NpOs2Al (Fm-3m, #225); r²SCAN; shear modulus: 63.5 GPa; Young's modulus: 173 GPa